{"compound": "KSnH", "space_group": "#40", "method": "hybrid DFT (HSE06)", "unit-cell volume [Å³]": 337.9, "number of atoms in the cell": 12, "volume per atom [Å³]": 28.16}
{"compound": "Ba4Zn3Al", "space_group": "#25", "method": "DFT (r2SCAN)", "unit-cell volume [Å³]": 282.3, "number of formula units Z": 1}
{"compound": "YRe4Al8", "space_group": "I4/mmm", "method": "DFT (r2SCAN)", "unit-cell volume (26 atoms) [Å³]": 420.2}
{"compound": "Bi3In5Se12", "space_group": "#230", "method": "HSE06+D3", "unit-cell volume (160 atoms) [Å³]": 4301}
{"compound": "Mg6Zn2N", "space_group": "#225", "method": "HISS", "unit-cell volume [Å³]": 636.0, "number of formula units Z": 4}
{"compound": "NbPt4S4Se6", "space_group": "#156", "method": "rev-vdW-DF2", "unit-cell volume [Å³]": 303.8, "number of atoms in the cell": 15}
{"compound": "YCo2NiB", "space_group": "#123", "method": "HISS", "remark": "doubtful: a missing or small moment may come from starting with too little spin, or none", "unit-cell volume [Å³]": 59.30, "number of formula units Z": 1, "volume per atom [Å³]": 11.86}
{"compound": "TaSe", "space_group": "R-3m", "method": "r2SCAN+D4", "unit-cell volume (hexagonal axes) [Å³]": 255.7, "number of atoms in the cell": 12}
{"compound": "HfIn3N4", "space_group": "Pm-3m", "method": "DFT (LDA)", "unit-cell volume [Å³]": 98.05, "number of formula units Z": 1}
{"compound": "ordered Mg0.75Zn0.25O", "space_group": "#221", "method": "DFT-PBEsol", "unit-cell volume (8 atoms) [Å³]": 75.67, "volume per atom [Å³]": 9.459}
{"compound": "GeO2", "space_group": "P63/mmc", "method": "DFT-PBEsol", "unit-cell volume (Z = 4) [Å³]": 251.1}
{"compound": "TiPtSi", "space_group": "#189", "method": "optPBE-vdW", "unit-cell volume [Å³]": 137.0, "number of formula units Z": 3, "volume per atom [Å³]": 15.22}
{"compound": "KPd3B", "space_group": "#191", "method": "DFT (r2SCAN)", "unit-cell volume [Å³]": 158.5, "number of atoms in the cell": 10}
{"compound": "Ga3PAs2", "space_group": "#36", "method": "DFT-PBEsol", "unit-cell volume (24 atoms) [Å³]": 522.1}
{"compound": "Lu2YPt", "space_group": "#62", "method": "DFT (r2SCAN)", "unit-cell volume [Å³]": 418.1, "number of formula units Z": 4}
{"compound": "RbAlSe2", "space_group": "#166", "method": "SCAN", "unit-cell volume (hexagonal axes) [Å³]": 300.1, "number of atoms in the cell": 12}
{"compound": "Ba2TaSnO6", "space_group": "#123", "method": "DFT-PBEsol", "unit-cell volume (Z = 1) [Å³]": 143.7, "volume per atom [Å³]": 14.37}
{"compound": "Ta2Se5", "space_group": "#59", "method": "r2SCAN+D3(BJ)", "unit-cell volume (14 atoms) [Å³]": 447.0}
{"compound": "PtGe", "space_group": "#198", "method": "HISS", "unit-cell volume [Å³]": 128.1, "number of formula units Z": 4}
{"compound": "Na3Cl2Br", "space_group": "P-6m2", "method": "DFT (r2SCAN)", "unit-cell volume (Z = 1) [Å³]": 140.3, "volume per atom [Å³]": 23.39}
{"compound": "NaLaS2", "space_group": "#141", "method": "DFT (r2SCAN)", "unit-cell volume (16 atoms) [Å³]": 409.0}
{"compound": "La2Rh4Si4ON", "space_group": "#123", "method": "MACE-MPA-0 (machine-learned potential)", "unit-cell volume [Å³]": 192.9, "number of formula units Z": 1, "volume per atom [Å³]": 16.07}
{"compound": "half-Heusler TaRhSn", "method": "PET-MAD-S 1.6 (machine-learned potential)", "unit-cell volume [Å³]": 232.9, "number of atoms in the cell": 12}
{"compound": "GaBP2", "space_group": "#115", "method": "PET-OMat-S (machine-learned potential)", "unit-cell volume [Å³]": 63.68, "number of formula units Z": 1, "volume per atom [Å³]": 15.92}
{"compound": "Ir4Ga3Si", "space_group": "#229", "method": "DFT-PBE", "unit-cell volume [Å³]": 225.9, "number of atoms in the cell": 16, "volume per atom [Å³]": 14.12}
{"compound": "RbAg2TaS4", "space_group": "#40", "method": "r2SCAN+rVV10", "unit-cell volume (32 atoms) [Å³]": 867.8, "volume per atom [Å³]": 27.12}
{"compound": "Cd6S3Te2Se", "space_group": "P31m", "method": "Stillinger-Weber (force field)", "unit-cell volume (12 atoms) [Å³]": 337.5, "volume per atom [Å³]": 28.12}
{"compound": "La2Th4O11", "space_group": "Cm", "method": "DFT (r2SCAN)", "unit-cell volume [Å³]": 543.7, "number of formula units Z": 2}
{"compound": "PbZnBr2I2", "space_group": "#12", "method": "HSE06+D3(BJ)", "unit-cell volume (12 atoms) [Å³]": 385.3}
{"compound": "Y2HfZrZn12", "space_group": "#187", "method": "DFT-PBEsol", "unit-cell volume [Å³]": 264.7, "number of formula units Z": 1}
{"compound": "NbTe2", "space_group": "P-6m2", "method": "r2SCAN+rVV10", "unit-cell volume [Å³]": 330.1, "number of atoms in the cell": 12, "volume per atom [Å³]": 27.51}
{"compound": "La2Ru2SnSi", "space_group": "P4mm", "method": "DFT-PBEsol", "unit-cell volume [Å³]": 135.0, "number of atoms in the cell": 6, "volume per atom [Å³]": 22.50}